Simulation summary

crystal, symmetry, functional, B_0 [GPa]
rhombohedral CaIn4SnS8, "R3m, rhombohedral", r2SCAN+rVV10, 64